DFT results

formula & space group & functional & bulk elastic modulus [GPa] \\
\hline
BNa₃O₃ & P6₃/m, no. 176 & r2SCAN meta-GGA & 55 \\